{"compound": "Ta2W3TiC6", "space_group": "P4mm", "method": "SG4", "energy of formation [eV per atom]": -0.31}
{"compound": "SrMgIr2Ga2", "space_group": "P-3m1", "method": "r2SCAN meta-GGA", "energy of formation [eV per atom]": -0.58}
{"compound": "AgSbSe3", "space_group": "C2/m", "method": "r2SCAN+rVV10", "energy of formation [eV per atom]": -0.13}
{"compound": "cubic CsPbCl3", "method": "r2SCAN0", "energy of formation [eV per atom]": -1.77}
{"compound": "Hf2Co3Ni4", "space_group": "Fmmm", "method": "r2SCAN meta-GGA", "energy of formation [eV per atom]": -0.34}
{"compound": "Sc2Rh6P", "space_group": "Fm-3m", "method": "r2SCAN meta-GGA", "energy of formation [eV per atom]": -0.86}
{"compound": "LiZrPdTl", "space_group": "P-43m", "method": "r2SCAN meta-GGA", "energy of formation [eV per atom]": -0.39}
{"compound": "CaPb3Ga4O10", "space_group": "P1", "method": "MS-B86bl", "remark": "doubtful: it includes the strain energy of another functional's geometry", "energy of formation [eV per atom]": -1.51}
{"compound": "Ta11PdSi24", "space_group": "C2", "method": "r2SCAN meta-GGA", "energy of formation [eV per atom]": -0.40}
{"compound": "C20H8Br2O2", "space_group": "P21/c", "method": "r2SCAN+rVV10", "energy of formation [eV per atom]": -0.02}
{"compound": "Pt2NiCuAl6", "space_group": "Amm2", "method": "r2SCAN meta-GGA", "energy of formation [eV per atom]": -0.62}
{"compound": "TiCu2Pt", "space_group": "P4/mmm", "method": "r2SCAN meta-GGA", "remark": "doubtful: it includes the strain energy of another functional's geometry", "energy of formation [eV per atom]": -0.31}
{"compound": "LaCo3Si2", "space_group": "Imma", "method": "r2SCAN meta-GGA", "energy of formation [eV per atom]": -0.51}
{"compound": "BaMgO2", "space_group": "P3_121", "method": "r2SCAN meta-GGA", "energy of formation [eV per atom]": -2.81}
{"compound": "ZrNi2P2", "space_group": "I4/mmm", "method": "HSE06 hybrid DFT", "remark": "doubtful: it includes the strain energy of another functional's geometry", "energy of formation [eV per atom]": -0.98}
{"compound": "BaTi5N6", "space_group": "P4/nmm", "method": "r2SCAN meta-GGA", "energy of formation [eV per atom]": -1.73}